DFT results

| Compound | Space group | Theory | Result |
|---|---|---|---|
| Zn₃Pt₂NiLa₃ | P-62m | r2SCAN meta-GGA | resistivity times mean free path along worst axis 21.4 ×10⁻¹⁶ Ω m² |
| AlPtLa₂ | Amm2 | r2SCAN meta-GGA | resistivity times mean free path along worst axis 23.6 ×10⁻¹⁶ Ω m²; spin polarisation of current -7 % |
| Al₂CuY₃ | P4/mmm | r2SCAN meta-GGA | resistivity times mean free path along worst axis 20.6 ×10⁻¹⁶ Ω m² |
| La8RuPd2 | C2/m | r2SCAN meta-GGA | resistivity times mean free path along worst axis 31.3 ×10⁻¹⁶ Ω m²; spin polarisation of current 11 % |
| Nb₂Ta | I4/mmm | r2SCAN meta-GGA | resistivity times mean free path along worst axis 5.64 ×10⁻¹⁶ Ω m² |
| Rh₂Y | P6₃/mmc | r2SCAN meta-GGA | resistivity times mean free path along worst axis 36.4 ×10⁻¹⁶ Ω m² |
| Cr₂VSi | P4₂/mmc | r2SCAN meta-GGA | resistivity times mean free path along worst axis 13.3 ×10⁻¹⁶ Ω m² |
| SrMg2ZnIn | I4mm | r2SCAN meta-GGA | resistivity times mean free path along worst axis 11.9 ×10⁻¹⁶ Ω m² |